With PET-MAD-S 1.6 (machine-learned potential), we obtain for the neutral Ir vacancy (next to 8 Al and 2 Cu) in tetragonal Al<sub>8</sub>CuIr<sub>2</sub>Pt (space group P422) (relative to the pure elements, supercell of 24 atoms) a formation energy of 3.13 eV.

With r2SCAN, we obtain for hexagonal B<sub>2</sub>Nb a compliances at 0 K (S11 + S12) of 1.83 1/TPa, a compliances at 0 K (S13) of -0.79 1/TPa and a compliances at 0 K (S33) of 3.02 1/TPa.

Calculations on monoclinic In<sub>4</sub>O<sub>8</sub>Si (space group C2/m) (P = 12 GPa) with mBJ yield a calculated band gap of 3.42 eV.

With r2SCAN, we obtain for tetragonal ClHoO (space group P4/nmm) (at a temperature of 600 K) a lattice thermal conductivity (a) of 3.5 W/(m K), a lattice thermal conductivity (b) of 3.5 W/(m K) and a lattice thermal conductivity (c) of 0.74 W/(m K).